Computed values

DFT (r2SCAN) run on Rh2InTe (P21/c, No. 14) finished: cell volume V = 302.1 Å³, number of atoms in the cell = 16, volume per atom = 18.88 Å³
DFT (r2SCAN) run on Ga2Hf5N3 (R-3m, No. 166) finished: unit cell volume (hexagonal axes) = 437.4 Å³, number of atoms in the cell = 30